Computed values

compound	symmetry	method	result
caustic potash	Cmc21, #36	r²SCAN	unit cell volume 163.0 Å³; number of formula units Z 4
SrMg5P4	P-3m1	HSE06	unit cell volume (10 atoms) 212.1 Å³